Simulation summary

PBEsol, quasi-harmonic to first order, at constant pressure, with the electrons' part, if any predicts that orthorhombic TiAlSi (Cmcm) has a heat capacity at constant pressure at 300 K by PBEsol of 67.2 J/(mol K).
DFT-PBEsol predicts that B1 AgBr has a mean linear thermal expansion coefficient at 300 K of 28.15 10⁻⁶/K, a mean Grüneisen parameter at 300 K of 2.481, a heat capacity at constant pressure at 300 K of 52.30 J/(mol K) and an entropy at 298.15 K of 103.56 J/(mol K). As measured, it has a linear thermal expansion coefficient of 33.8 10⁻⁶/K (cubic), a Grüneisen parameter of 2.1 (from thermal expansion, compressibility and heat capacity), a heat capacity of 52.38 J/(mol K) (cubic) and a standard entropy of 25.6 cal/(mol K) (NaCl type, 298 K).
DFT-PBEsol predicts that hexagonal NaHg$_2$ (P6/mmm) has an entropy at 298.15 K of 158.76 J/(mol K). Experimentally, it has a standard entropy of 42 cal/(mol K) (298 K).
r2SCAN, harmonic, at constant volume predicts that monoclinic Li$_2$ZrBr$_4$Cl$_2$ (Cc) has a harmonic heat capacity at 298 K by r2SCAN of 213.3 J/(mol K).
DFT-PBEsol predicts that orthorhombic HfBe (Cmmm) has a mean linear thermal expansion coefficient at 300 K of 7.463 10⁻⁶/K, a mean Grüneisen parameter at 300 K of 1.226, a heat capacity at constant pressure at 300 K of 42.20 J/(mol K) and an entropy at 298.15 K of 52.76 J/(mol K).
PBEsol, harmonic gives orthorhombic Mg$_2$VN$_3$ (Cmc2$_1$) a ratio of the lowest phonon gap's upper edge to its lower (1 if there is no gap) by PBEsol of 1.03, a zero-point energy by PBEsol of 79.1 meV per atom, a vibrational entropy at 298 K by PBEsol of 91.2 J/(mol K) and a harmonic heat capacity at 298 K by PBEsol of 105.0 J/(mol K).
PET-MAD, harmonic, on a structure that the potential relaxed and DFT didn't predicts that cubic Li$_3$Ge (Fm$\bar{3}$m) has a ratio of the lowest phonon gap's upper edge to its lower (1 if there is no gap) by a learned potential of 1.4, a zero-point energy by a learned potential of 49.7 meV per atom and a vibrational entropy at 298 K by a learned potential of 96.4 J/(mol K).
r2SCAN+rVV10, harmonic gives orthorhombic CsCuO (Cmcm) a top of the phonon spectrum by r2SCAN of 657 cm⁻¹, a most imaginary phonon (negative, or 0 if there is none) by r2SCAN of 0 cm⁻¹, a frequency of the lowest optical phonon at the zone's centre by r2SCAN with dispersion forces (negative if imaginary) of 45 cm⁻¹, a harmonic heat capacity at 298 K by r2SCAN of 65.7 J/(mol K), a mean frequency of Cs's vibrations by r2SCAN of 59 cm⁻¹ and a root-mean-square displacement of Cs along one axis at 298 K by r2SCAN with dispersion forces of 0.185 Å.